Simulation summary

* La2Pd3PtGa4 [P-4m2]: r²SCAN (remark: elastically unstable) elastic constant (C11) 153 GPa, elastic constant (C12) 70.3 GPa, elastic constant (C13) 104 GPa, elastic constant (C33) 140 GPa, elastic constant (C44) 32.0 GPa, elastic constant (C66) -4.9 GPa
* Li4NiCuN2 [P-3m1]: r²SCAN formation energy -0.36 eV/atom
* MoMn2Al [Fm-3m]: AM05 computed band gap 0.00 eV
* NdRh3C [Pm-3m]: r²SCAN highest phonon energy 71 meV
* TmNiC2 [Amm2], neutral missing nickel atom, Ni-rich chemical potentials: r²SCAN formation energy 1.92 eV
* Sc4Co2RuSn [R-3m], 99Ru Mössbauer spectrum: r²SCAN isomer shift against Ru metal (Ru) 0.12 mm/s, quadrupole coupling (Ru) 0.42 mm/s, field gradient Vzz (Ru) 5.44 ×10²¹ V/m², field gradient's asymmetry (Ru) 0.00
* a-Ga0.6Er0.4O1.09N0.27/4H-SiC stack: r²SCAN (remark: a learned potential made the glass) insulator density 6.842 g/cm³, insulator's optical permittivity 3.994
* La5Sc2Mg [I4mm]: r²SCAN volume 31.9 Å³/atom
* NaLi2Rh3O6 [C2/m]: r²SCAN volume 9.9 Å³/atom
* La3NiRu [Pmmn]: r²SCAN states at the Fermi level 0.83 per eV per atom
* Ba2CuAmO6 [I4/mmm]: r²SCAN formation energy -2.36 eV/atom
* Ba2LaO3 [Immm], carbon in an interstitial position: r²SCAN binding energy of one added C atom -2.03 eV, volume that one added C atom takes up 20.1 Å³, change of the cell's net moment with one C atom added 0.00 μB
* BaCoO2 [P3121]: PBEsol+DMFT at 600 K with no U on the anions photon energy at which an insulator's absorption reaches 5 per μm by DMFT 2.7 eV, absorption coefficient at 633 nm by DMFT 1.2 per μm, reflectance at 633 nm by DMFT 14 %, gap of the paramagnet in DMFT's optics 1.2 eV, solar absorptance of an insulator's 200 nm film by DMFT 23 %
* MoPd8 [I4/mmm], (001) in-plane biaxial strain of +1.5%: r²SCAN lattice constant a 8.387 Å, lattice constant c 3.841 Å, density 11.65 g/cm³, mean distance to the nearest neighbour 2.720 Å, shortest distance from Mo to its first shell of neighbours 2.711 Å, longest distance from Mo to its first shell of neighbours 2.757 Å
* HgZn2SeTe2 [Imm2], uniaxially strained by +0.5% along [010]: HSE06 lowest optical phonon at the zone centre (negative if imaginary) 31.03 cm⁻¹
* black sodalite (Na4Al3Si3O12): r²SCAN shear modulus 30.0 GPa, Young's modulus 67.9 GPa, Poisson ratio 0.13, density 2.14 g/cm³, hydrostatic bulk modulus 30.7 GPa, universal anisotropy index 0.16
* K2UO2F4 [C2/m]: r²SCAN electron density of states mass 35 m_e, effective density of conduction states at 300 K 5.2e+21 per cm³, distance to the next conduction band 0.28 eV, hole density of states mass 36 m_e, effective density of valence states at 300 K 5.4e+21 per cm³, distance to the next valence band 0.72 eV
* BaSrCd2Cr4O16 [P-4m2]: PBEsol highest zone-centre vibration of the computed cell 970.5 cm⁻¹
* CuInS2(110) [I-42d] on top of Si3N4(10-10) [P31c]: r²SCAN+rVV10 with HSE06 band edges valence offset (film less substrate) 1.68 eV, conduction offset (film less substrate) -3.27 eV
* LaCo2SbN [Cmcm]: r²SCAN net magnetic moment 0.00 μB/atom
* Zr4PdAs [P4/mcc]: r²SCAN width of hyperbolic range 0.00 eV, mean interband ε2 from 800 to 2500 nm 48
* LuO2 [C2/m], (010) surface, 7.1 Å thick film: r²SCAN+SOC computed band gap 3.07 eV
* AgCu2TaSe4 [P-42m], silver on the copper site, in the growth environment that most promotes this defect: r²SCAN+rVV10 with HSE06 band edges formation energy with Fermi level in mid gap 0.19 eV
* ZrTiTe4 [C2/m], uniaxially strained by -1.2% along [100]: rVV10 lowest optical phonon at the zone centre (negative if imaginary) 46.97 cm⁻¹
* vysotskite (PdS) [P42/m]: r²SCAN + SOC (remark: The undoped crystal's own electrons and holes change the coefficient by 10 μV/K or more up to 10¹⁹ per cm³ at 300 K, up to 10²⁰ at 600 K and up to 10²¹ at 900 K, and the second set's often at heavier doping and lower temperature too. Those values, of which some even have their sign reversed, hang on the gap, and on giving electrons and holes the same relaxation time. r2SCAN usually makes a gap too narrow. HSE06 gives these bands a gap of 0.87 eV) undoped conductivity over relaxation time (a, 300 K) 0.10 ×10¹⁸ per Ω m s, undoped conductivity over relaxation time (a, 600 K) 1.5 ×10¹⁸ per Ω m s, undoped conductivity over relaxation time (a, 900 K) 4.4 ×10¹⁸ per Ω m s, undoped conductivity over relaxation time (c, 300 K) 0.13 ×10¹⁸ per Ω m s, undoped conductivity over relaxation time (c, 600 K) 1.6 ×10¹⁸ per Ω m s, undoped conductivity over relaxation time (c, 900 K) 4.2 ×10¹⁸ per Ω m s
* Cd3SnTe4 [R-3m], on the lattice of Pb3SnTe4: PBEsol lowest optical phonon at the zone centre (negative if imaginary) -40.94 cm⁻¹
* HfFe5 [F-43m], at a pressure of 7.5 GPa: PBEsol lowest optical phonon at the zone centre (negative if imaginary) 177.1 cm⁻¹
* Bi3O4Cl [C2/c]: r²SCAN elastic constant (C44) 23.5 GPa, elastic constant (C55) 18.1 GPa, elastic constant (C66) 21.8 GPa, elastic constant (C15) 1.1 GPa, elastic constant (C25) 3.6 GPa, elastic constant (C35) -12.5 GPa
* LaNbO4 [P2/c], electrons: r²SCAN + SOC Seebeck coefficient at 300 K (doping 1e+18 per cm³) -638 μV/K, Seebeck coefficient at 300 K (doping 1e+19 per cm³) -441 μV/K, Seebeck coefficient at 300 K (doping 1e+20 per cm³) -248 μV/K, Seebeck coefficient at 300 K (doping 1e+21 per cm³) -89 μV/K
* Sn2PtSe6 [P-3m1]: rev-vdW-DF2 elastic constant C44 11.99 GPa, Poisson's ratio (Hill average) 0.281
* HfZrO4(101) [P-1]/Pt(100) [Fm-3m] interface: r²SCAN+rVV10 (remark: an idealized interface; this method failed its lab check) inverse interface capacitance with frozen ions 0.8 m²/F, added equivalent oxide thickness with frozen ions 0.3 Å
* BaCaAs2 [P-6m2], at 600 K: r²SCAN+rVV10 frequency below which heat is carried (50%) 53 cm-1, frequency below which heat is carried (90%) 93 cm-1